Calculated properties

We ran r²SCAN on Ni4Cu5 in I4/mmm and found that its states at the Fermi level per eV per atom of its element (Ni 3d) is 0.87 and its states at the Fermi level per eV per atom of its element (Cu 3d) is 0.15.

When La9In2Al in P4/mmm is calculated with r²SCAN, the states at the Fermi level per eV per atom of its element (La 5d) is 1.27, the states at the Fermi level per eV per atom of its element (La 4f) is 0.13, the states at the Fermi level per eV per atom of its element (In 5s) is 0.009, the states at the Fermi level per eV per atom of its element (In 5p) is 0.65 and the states at the Fermi level per eV per atom of its element (Al 3p) is 0.68.

When TiPd2CuAu in P21/m is calculated with r²SCAN, the states at the Fermi level per eV per atom of its element (Ti 3d) is 1.37, the states at the Fermi level per eV per atom of its element (Pd 4d) is 0.24, the states at the Fermi level per eV per atom of its element (Cu 3d) is 0.10 and the states at the Fermi level per eV per atom of its element (Au 5d) is 0.092.

We ran r²SCAN on PtCu5Au4 in P4/mmm and found that its states at the Fermi level per eV per atom of its element (Pt 5d) is 0.38, its states at the Fermi level per eV per atom of its element (Cu 3d) is 0.11 and its states at the Fermi level per eV per atom of its element (Au 5d) is 0.089.

We ran r²SCAN on CaIr2 in P63/mmc and found that its states at the Fermi level per eV per atom of its element (Ca 3d) is 0.13 and its states at the Fermi level per eV per atom of its element (Ir 5d) is 0.88.

When HfMnAl in Imma is calculated with r²SCAN, the states at the Fermi level per eV per atom of its element (Hf 5d) is 1.06, the states at the Fermi level per eV per atom of its element (Mn 3d) is 0.57 and the states at the Fermi level per eV per atom of its element (Al 3p) is 0.23.

When Ca3Pd2Ag in Cmmm is calculated with r²SCAN, the states at the Fermi level per eV per atom of its element (Ca 3d) is 0.23, the states at the Fermi level per eV per atom of its element (Pd 4d) is 0.068 and the states at the Fermi level per eV per atom of its element (Ag 4d) is 0.020.

We ran r²SCAN on SrRh2Ge in Cmcm and found that its states at the Fermi level per eV per atom of its element (Sr 4d) is 0.12, its states at the Fermi level per eV per atom of its element (Rh 4d) is 0.24, its states at the Fermi level per eV per atom of its element (Ge 4s) is 0.032 and its states at the Fermi level per eV per atom of its element (Ge 4p) is 0.14.

When Mg3CoRh2Sn3 in P-62m is calculated with r²SCAN, the states at the Fermi level per eV per atom of its element (Co 3d) is 0.83, the states at the Fermi level per eV per atom of its element (Rh 4d) is 0.45, the states at the Fermi level per eV per atom of its element (Sn 5s) is 0.066 and the states at the Fermi level per eV per atom of its element (Sn 5p) is 0.35.

When B13N2 in R-3m is calculated with r²SCAN, the states at the Fermi level per eV per atom of its element (B 2p) is 0.022 and the states at the Fermi level per eV per atom of its element (N 2p) is 0.007.

When In7Sn4Bi in C2/m is calculated with r²SCAN, the states at the Fermi level per eV per atom of its element (In 5s) is 0.079, the states at the Fermi level per eV per atom of its element (In 5p) is 0.33, the states at the Fermi level per eV per atom of its element (Sn 5s) is 0.057, the states at the Fermi level per eV per atom of its element (Sn 5p) is 0.45, the states at the Fermi level per eV per atom of its element (Bi 6s) is 0.038 and the states at the Fermi level per eV per atom of its element (Bi 6p) is 0.44.

We ran r²SCAN on Hf4Fe3Ru in P4/mmm and found that its states at the Fermi level per eV per atom of its element (Hf 5d) is 0.16, its states at the Fermi level per eV per atom of its element (Fe 3d) is 0.23 and its states at the Fermi level per eV per atom of its element (Ru 4d) is 0.069.

When MgPd6Ag3 in P21/m is calculated with r²SCAN, the states at the Fermi level per eV per atom of its element (Pd 4d) is 0.58 and the states at the Fermi level per eV per atom of its element (Ag 4d) is 0.066.

When Ce2Fe17N3 in R-3m is calculated with r²SCAN, the states at the Fermi level per eV per atom of its element (Ce 5d) is 0.18, the states at the Fermi level per eV per atom of its element (Ce 4f) is 1.42, the states at the Fermi level per eV per atom of its element (Fe 3d) is 0.30 and the states at the Fermi level per eV per atom of its element (N 2p) is 0.21.

When Y2Pd6B in Fm-3m is calculated with r²SCAN, the states at the Fermi level per eV per atom of its element (Y 4d) is 0.58, the states at the Fermi level per eV per atom of its element (Pd 4d) is 0.68 and the states at the Fermi level per eV per atom of its element (B 2p) is 1.95.

When BaZrAs2 in R-3m is calculated with r²SCAN+rVV10, the states at the Fermi level per eV per atom of its element (Ba 5d) is 0.12, the states at the Fermi level per eV per atom of its element (Zr 4d) is 0.15, the states at the Fermi level per eV per atom of its element (As 4s) is 0.001 and the states at the Fermi level per eV per atom of its element (As 4p) is 0.12.

We ran r²SCAN on SrIrGa in P-6m2 and found that its states at the Fermi level per eV per atom of its element (Sr 4d) is 0.22, its states at the Fermi level per eV per atom of its element (Ir 5d) is 0.39, its states at the Fermi level per eV per atom of its element (Ga 4s) is 0.049 and its states at the Fermi level per eV per atom of its element (Ga 4p) is 0.36.

We ran r²SCAN+U+rVV10 on Mn2AuI8 in C2/m and found that its states at the Fermi level per eV per atom of its element (Mn 3d) is 0.12, its states at the Fermi level per eV per atom of its element (Au 5d) is 0.014 and its states at the Fermi level per eV per atom of its element (I 5p) is 0.23.

When RbTcCl6 in R-3m is calculated with r²SCAN+rVV10, the states at the Fermi level per eV per atom of its element (Tc 4d) is 1.04 and the states at the Fermi level per eV per atom of its element (Cl 3p) is 0.25.

We ran r²SCAN on MgNi in Fd-3m and found that its states at the Fermi level per eV per atom of its element (Ni 3d) is 1.01.

When NbIr4Zn3 in P4/mmm is calculated with r²SCAN, the states at the Fermi level per eV per atom of its element (Nb 4d) is 0.29, the states at the Fermi level per eV per atom of its element (Ir 5d) is 0.25 and the states at the Fermi level per eV per atom of its element (Zn 3d) is 0.011.

We ran r²SCAN on Sc3Al in Pm-3m and found that its states at the Fermi level per eV per atom of its element (Sc 3d) is 0.86 and its states at the Fermi level per eV per atom of its element (Al 3p) is 0.17.

When Ti5PtSb2 in I4/mcm is calculated with r²SCAN, the states at the Fermi level per eV per atom of its element (Ti 3d) is 1.06, the states at the Fermi level per eV per atom of its element (Pt 5d) is 0.19, the states at the Fermi level per eV per atom of its element (Sb 5s) is 0.008 and the states at the Fermi level per eV per atom of its element (Sb 5p) is 0.064.

We ran r²SCAN on Fe4Rh3Pd in P4/mmm and found that its states at the Fermi level per eV per atom of its element (Fe 3d) is 1.02, its states at the Fermi level per eV per atom of its element (Rh 4d) is 0.23 and its states at the Fermi level per eV per atom of its element (Pd 4d) is 0.42.